Simulation summary

At the r²SCAN+rVV10 level, Na4Sc3PaTe8 [R-3m, No. 166] shows a hull distance of 20 meV atom⁻¹, an atomization energy per atom of 4.06 eV/atom, a total density of states (TDOS) at EF of 0.36 per eV per atom, a band value of the electronic specific heat coefficient of 13.8 mJ/(mol K²), a crystallographic density Dx of 5.23 g/cm³ and a ΔEf with SOC of -1.301 eV/atom.
According to r²SCAN+DMFT at 600 K with a fixed double counting, TiNb2C2 [C2/m, No. 12] (double counting: fixed, bands: r2scan, kelvin: 600) has a percentage of magnetic-ion-derived states at the poorer edge of the DMFT gap Eg, reported as 0 if Eg is zero or set by a wide band of 0.00 % and an electronic heat capacity coefficient by DMFT of 5.30 mJ/(mol K²).
According to PBEsol+DMFT, Gd6CoTe2 [P-62m, No. 189] has a Sommerfeld constant of 18.234 mJ/(mol K²).
At the r²SCAN+rVV10, quasi-harmonic to first order, at constant pressure, with the electrons' part, if any level, rhombohedral graphite (C) shows a heat capacity at constant pressure at room temperature (r2SCAN) of 8.5 J/(mol K). When C (diamond, Fd-3m) is measured, the heat capacity is 6.06 J/(mol K) (298 K).
According to DFT (r2SCAN), HfCu4Zn4 [I4/mmm, No. 139] has a hull distance of 93 meV atom⁻¹, an atomization energy per atom of 3.17 eV/atom, a total density of states (TDOS) at EF of 0.31 per eV per atom, a band value of the electronic specific heat coefficient of 6.57 mJ/(mol K²), a crystallographic density Dx of 9.32 g/cm³ and a ΔEf with SOC of -0.078 eV/atom.
At the DFT (r2SCAN) level, Y3AlO6 [R-3, No. 148] shows an isochoric heat capacity CV at T = 50 K of 19 J/(mol K), an isochoric heat capacity CV at T = 100 K of 67 J/(mol K), an isochoric heat capacity CV at T = 200 K of 150 J/(mol K), an isochoric heat capacity CV at T = 298 K of 193 J/(mol K), an isochoric heat capacity CV at T = 600 K of 233 J/(mol K) and an isochoric heat capacity CV at T = 1000 K of 243 J/(mol K).
According to DFT (r2SCAN), Sc4SnGeC2 [P-6m2] has a hull distance of 14 meV atom⁻¹, an atomization energy per atom of 5.58 eV/atom, a total density of states (TDOS) at EF of 0.22 per eV per atom, a band value of the electronic specific heat coefficient of 4.08 mJ/(mol K²), a crystallographic density Dx of 4.70 g/cm³ and a ΔEf with SOC of -0.771 eV/atom.
At the r²SCAN, quasi-harmonic to first order, at constant pressure, with the electrons' part, if any level, Cu4Si [I4/m, No. 87] shows a heat capacity at constant pressure at room temperature (r2SCAN) of 121.5 J/(mol K).
At the PBEsol+DMFT level, the (1 0 1) face of Ti3Fe2Al [P4/mmm, No. 123] (8.3 Å thick film) shows a Sommerfeld constant of 14.232 mJ/(mol K²).
At the PBEsol+DMFT level, Hf2V3Pt [R-3m, No. 166] (under uniaxial strain of -1.5% in the [0001] direction) shows a Sommerfeld constant of 15.744 mJ/(mol K²).
At the PBEsol+DMFT level, Hf2TiTe6 [P-3m1, No. 164] shows a Sommerfeld constant of 7.380 mJ/(mol K²).
According to DFT (r2SCAN), La2RuSn4 [Amm2] has a hull distance of 42 meV atom⁻¹, an atomization energy per atom of 4.52 eV/atom, a total density of states (TDOS) at EF of 0.72 per eV per atom, a band value of the electronic specific heat coefficient of 11.90 mJ/(mol K²), a crystallographic density Dx of 7.49 g/cm³ and a ΔEf with SOC of -0.642 eV/atom.
According to DFT (r2SCAN), Sr3Pd8Ag [R3m, No. 160] has a hull distance of 25 meV atom⁻¹, an atomization energy per atom of 3.94 eV/atom, a total density of states (TDOS) at EF of 0.53 per eV per atom, a band value of the electronic specific heat coefficient of 15.1 mJ/(mol K²) and a crystallographic density Dx of 8.74 g/cm³.
At the DFT (r2SCAN) level, Ba4Ta2WO12 [R3m, No. 160] shows an isochoric heat capacity CV at T = 50 K of 91 J/(mol K), an isochoric heat capacity CV at T = 100 K of 198 J/(mol K), an isochoric heat capacity CV at T = 200 K of 319 J/(mol K), an isochoric heat capacity CV at T = 298 K of 380 J/(mol K), an isochoric heat capacity CV at T = 600 K of 445 J/(mol K) and an isochoric heat capacity CV at T = 1000 K of 462 J/(mol K).
According to DFT (r2SCAN), SrMgIrO6 [P312, No. 149] has a hull distance of 167 meV atom⁻¹, an atomization energy per atom of 4.70 eV/atom, a total density of states (TDOS) at EF of 0.30 per eV per atom, a band value of the electronic specific heat coefficient of 6.48 mJ/(mol K²), a crystallographic density Dx of 5.34 g/cm³ and a ΔEf with SOC of -1.636 eV/atom.
According to r²SCAN+rVV10, a-AlPSiOx (Al:P:Si = 78:12:10) (remark: a learned potential made the glass) has a vibrational contribution to the entropy at room temperature of 1.60 k_B per atom and a zero-point vibrational energy (ZPVE) of 95.9 meV atom⁻¹.